| Formula | Space group | Case | Method | Remark | Result |
|---|---|---|---|---|---|
| InTaSe4 | P2/c | - | SevenNet-l3i5 (machine-learned potential) | - | softest optical mode frequency at q = 0 (negative if unstable) 19.59 cm^-1 |
| LiMo3O8 | C2/m | - | r2SCAN+U | - | minimum molybdenum–oxygen bond distance d_min 1.71 Å; minimum lithium–oxygen bond distance d_min 2.14 Å |
| ScCr2B6 | P6/mmm | - | DFT-PBEsol | - | single-crystal elastic constant C13 114.8 GPa; single-crystal elastic constant C33 419.6 GPa; single-crystal elastic constant C44 205.8 GPa; largest on-site spin moment 1.437 μ_B; polycrystalline Poisson's ratio ν (Hill average) 0.174; vL (polycrystal) 10.43 km/s |
| LaBiO2Se | I4mm | - | DFT-r2SCAN | doubtful: two programs disagree under PBEsol | mean electronic dielectric constant ε∞ 7.629; n∞ (orientational average) 2.762 |
| Zn8SeTe7 | P3m1 | -2% biaxial strain in the (10-10) plane | Stillinger-Weber (force field) | - | softest optical mode frequency at q = 0 (negative if unstable) 22.08 cm^-1 |
| Ta2W | Cmcm | - | DFT-r2SCAN | - | L* 77; redness (a*) 1; b* (CIELAB color) 3; C*ab 3 |
| Ba2ScWO6 | R-3m | - | r2SCAN+U | - | formation energy relative to the convex hull 14 meV atom⁻¹; volumetric mass density 7.22 g/cc |
| HgMg2S3 | P3m1 | - | DFT (LDA) | - | calculated smallest valence-to-conduction band gap at the same k-point 1.081 eV |
| NiCoGaO4 | P4122 | - | r2SCAN+U | - | magnetic moment 0.00 μ_B/atom |
| TlSbSe2 | P-1 | - | r2SCAN+rVV10 | - | volumetric mass density 6.85 g/cc; energy relative to the most stable decomposition products -22 meV atom⁻¹; crystal binding energy relative to isolated atoms 3.01 eV atom⁻¹ |
| Sr3YSb3 | P21/m | no spin | DFT-r2SCAN | - | calculated minimum direct band gap 0.87 eV |
| Cs3WH8 | I-42m | - | DFT-HSE06 | - | maximum absolute local magnetic moment on W (atomic-sphere integration) 0.29 μ_B |
| Ba2Ag2BiSb | P-6m2 | m/n superlattice, m = 1, n = 1 | DFT-r2SCAN | doubtful: the gap is so narrow that the bands may be crossed or inverted | calculated band gap 0.14 eV |
| Ca2MgAg2 | P4/mbm | - | DFT-r2SCAN | - | mean atomic volume 25.8 Å³ per atom |
| YCuIn5 | P4/mmm | - | PET-OMAD-S (machine-learned potential) | - | softest optical mode frequency at q = 0 (negative if unstable) 57.87 cm^-1 |
| ZnMn3O7 | R-3 | (01-15) surface, ending in O over O, Zn, O (out of MnO2), MnO (out of MnO2), Mn, O and MnO | r2SCAN+U | - | m_loc of the uppermost Mn sites 2.52 μ_B |